First-principles data

| Formula | Symmetry | Case | Functional | Remark | Result |
|---|---|---|---|---|---|
| Ta3Rb2Cl9 | C2/m, No. 12 | - | r2SCAN+rVV10 | - | E_hull 0.0 meV/atom; atomization energy per atom 4.56 eV per atom; crystal density 4.72 g/cm3; formation energy with SOC -1.808 eV per atom |
| AlMg2AgSe4 | I-42m, No. 121 | lithium incorporated on the magnesium sublattice (Li_Mg) | r2SCAN+rVV10 with HSE06 band edges | further charges may be stable | acceptor ionization energy (0/-) 0.66 eV; (0/-) thermodynamic transition level below the conduction band edge 2.25 eV |
| GaTaPd2 | P4/mmm, No. 123 | - | DFT (r2SCAN) | - | n(Ga 4p) per atom summed over filled states 2.2; occupied Ga 4p band centre relative to E_F -4.54 eV |
| MgLi2SiS4 | I-42m | - | DFT (r2SCAN) | - | V/N 20.1 Å3/atom |
| NiTi6As2 | - | film, in (10-10) orientation,, ~12 Å thick, indexed on the ordered crystal's axes, outermost Ti replaced by Hf | DFT (PBEsol) | - | average nearest-neighbour interatomic distance 2.520 Å; z_max − z_min of the atomic positions 10.72 Å; shortest interatomic distance between a substituted site and the remainder of the film 2.675 Å |
| half-Heusler NiYSb | - | - | DFT (r2SCAN) | - | average linear thermal expansion coefficient at 300 K 11.1 ppm/K; average linear CTE (300–1000 K) 11.5 ppm/K; mean linear CTE at 300 K (full QHA) 11.8 ppm/K; Gruneisen constant at 300 K 1.73; isochoric temperature derivative of pressure at 300 K 3.2 MPa/K; zero-point lattice expansion ΔV/V 0.39 % of volume |
| C2H4F7OSb | P21/c, No. 14 | - | r2SCAN+rVV10 | - | V/N 11.0 Å3/atom |
| La3Ca3Si4 | Amm2, No. 38 | - | DFT (r2SCAN) | - | n(La 5d) per atom summed over filled states 2.3; occupied La 5d band centre relative to E_F -1.52 eV; n(La 4f) per atom summed over filled states 0.1; occupied La 4f band centre relative to E_F -1.08 eV; n(Si 3p) per atom summed over filled states 3.4; occupied Si 3p band centre relative to E_F -1.79 eV |
| Mo2Al3 | Fdd2 | - | HISS+SOC | - | computed band-gap energy 0.00 eV |
| AlGaBeSiN4 | Pc, No. 7 | - | DFT (r2SCAN) | - | V/N 9.6 Å3/atom |
| AlInZnTe2Se2 | P1, No. 1 | - | r2SCAN+rVV10 | - | elastic stiffness constant C44 28.5 GPa; elastic stiffness constant C55 27.6 GPa; elastic stiffness constant C66 33.9 GPa; elastic stiffness constant C14 0.8 GPa; elastic stiffness constant C15 -0.9 GPa; elastic stiffness constant C16 -1.1 GPa |
| C12H8Br2GeN2 | C2/c, No. 15 | - | r2SCAN+rVV10 shifted to the HSE06 gap | - | computed absorption onset relative to the band gap 0.12 eV; threshold energy for direct absorption of 10 per micrometer 3.46 eV; linear absorption coefficient (direct transitions, 589 nm) 0.00 per μm; ideal PCE at 0.5 μm absorber thickness (direct transitions only) 13.0 % |